First-principles data

formula; symmetry; theory; result
Lu2Ba3O5Se; P4/mmm; r²SCAN + spin-orbit coupling; "SOC-induced valence-band spin splitting 0.00 meV; valence-band spin-splitting coefficient α 0.00 eV Å; CB spin splitting 0.00 meV; SOC-induced spin-splitting parameter α (conduction band) 0.00 eV Å"
C10H12CoNO7P; P-1; r²SCAN+rVV10; "calculated monolayer band gap 1.20 eV; calculated lowest single-layer direct bandgap 1.20 eV"